Computed values

| crystal | symmetry | system | functional | remark | result |
|---|---|---|---|---|---|
| ZrN(100)/In2O3(100) interface | - | - | r2SCAN+rVV10 | - | shortest distance across 1.88 Å |
| F6 Fr2 Si1 | Fm-3m, No. 225 | - | r2SCAN | - | energy above hull 0.0 meV/atom; density 5.21 g/cm³; formation energy with spin-orbit coupling -3.388 eV/atom |
| Cu1 H1 Nb2 S4 | Pmma, No. 51 | - | HSE06+D3 | - | calculated least direct gap 1.39 eV; density 5.33 g/cm³ |
| SrCaAg4Al4 | Imma | - | PBEsol | - | density of states within about 0.4 eV of the Fermi level 0.503 states/eV per atom; energy of mixing from SrAg2Al2 and CaAg2Al2 in the P4/nmm structure 0.658 meV/atom |
| Ir2 Mg1 Ta1 | Pmmm, No. 47 | - | r2SCAN | - | interband ε2 (3 eV) 17; interband ε2 (5 eV) 14 |
| As3 Cs2 | Fmmm, No. 69 | - | r2SCAN+rVV10 | has imaginary modes; without LO-TO splitting | highest zone-center phonon 291 cm-1 |
| UPH | P-6m2 | - | r2SCAN | - | volume 15.9 Å³/atom |
| Ga1 In1 Se1 Te1 | P3m1, No. 156 | - | r2SCAN+rVV10 | - | electron mass (in the ab plane) 0.23 m_e; electron mass (along c) 0.11 m_e |
| Cd5STe4 | Cm | (010) surface, 9.0 Å film | PBEsol | - | surface electron affinity 3.94 eV |
| B2 Ca1 Li4 O6 | Pnnm, No. 58 | H_i center | r2SCAN with HSE06 band edges | - | transition level above valence band (+1/-1) 3.78 eV; transition level below conduction band (+1/-1) 2.91 eV |
| cubic perovskite BaMoO3 | Pm-3m | - | r2SCAN | - | density of states within about 0.4 eV of the Fermi level 0.401 states/eV per atom |
| Cu1 Mg1 Ru1 Zn1 | Pmmm, No. 47 | - | r2SCAN | - | quadrupole coupling size (Ru) 17.0 MHz; highest NQR line (Ru) 4.60 MHz; field gradient Vzz (Cu) 6.38 ×10²¹ V/m²; field gradient's asymmetry (Cu) 0.11; quadrupole coupling size (Cu) 33.9 MHz; highest NQR line (Cu) 17.0 MHz |
| Ba7 Pt5 | C2/m, No. 12 | - | Eliashberg theory (on r2SCAN's linear response, with PBEsol's spin-orbit correction) | - | Sommerfeld coefficient γ in r2SCAN, with any correction for spin-orbit coupling 16.49 mJ/(mol K²); superconducting temperature by anisotropic Eliashberg theory in r2SCAN, with any correction for spin-orbit coupling 0.0 K; electron-phonon coupling λ in r2SCAN, with any correction for spin-orbit coupling 0.27; superconducting temperature by isotropic Eliashberg theory in r2SCAN, with any correction for spin-orbit coupling 0.0 K; product of λ and the phonons' mean square energy 12.3 meV²; logarithmic mean energy of the phonons that couple in r2SCAN, with any correction for spin-orbit coupling 4.9 meV |
| Ga1 In2 Ir2 Ni1 Ti3 | Amm2, No. 38 | - | r2SCAN | - | calculated band gap with spin-orbit coupling 0.00 eV |
| Ca4 Cu3 P5 Zn2 | P6_3/mmc, No. 194 | - | r2SCAN + spin-orbit coupling | The undoped crystal's own electrons and holes change the coefficient by 10 μV/K or more up to 10¹⁹ per cm³ at 300 K, up to 10¹⁹ at 600 K and up to 10²⁰ at 900 K, and the second set's often at heavier doping and lower temperature too. Those values hang on the gap, and on giving electrons and holes the same relaxation time. r2SCAN usually makes a gap too narrow. HSE06 gives these bands a gap of 0.59 eV | undoped conductivity over relaxation time (300 K) 0.56 ×10¹⁸ per Ω m s; undoped conductivity over relaxation time (600 K) 3.2 ×10¹⁸ per Ω m s; undoped conductivity over relaxation time (900 K) 6.9 ×10¹⁸ per Ω m s |
| Ba1 Bi1 Lu1 O6 Sr1 | Pc, No. 7 | - | r2SCAN | - | volume 15.0 Å³/atom |
| Ca1 Cd3 F8 | Pm-3m, No. 221 | - | HSE06 | - | calculated least direct gap 5.86 eV; calculated band gap with spin-orbit coupling 5.77 eV |
| double perovskite Ba2DySbO6 | - | - | r2SCAN | - | mean longitudinal polar phonon 55 meV |
| K2 Pa1 Se3 | C2/m, No. 12 | - | r2SCAN+rVV10 | - | sizes of spin moments (with spin-orbit coupling, Pa) 0.90 μB |
| Ce1 Pt2 Zn3 | P6/mmm, No. 191 | - | PBEsol | - | largest spin moment on one atom 0.466 μB |
| niobium dioxyfluoride | Cc, No. 9 | - | r2SCAN | - | formation energy -3.06 eV/atom |
| Rb3TlCe3Se8 | R-3m | - | r2SCAN+rVV10 | - | states at Fermi level with spin-orbit coupling 1.09 per eV per atom |
| Ca4Ga3Si | Pmm2 | - | r2SCAN | - | volume 25.7 Å³/atom |
| alpha-sodium antimony disulfide | - | - | r2SCAN shifted to the HSE06 gap | - | calculated onset above band gap 0.31 eV; onset of direct absorption at 10 per μm 2.55 eV; direct absorption at 589 nm 2.9 per μm; efficiency of an ideal solar cell 0.5 μm thick by direct absorption 21.6 % |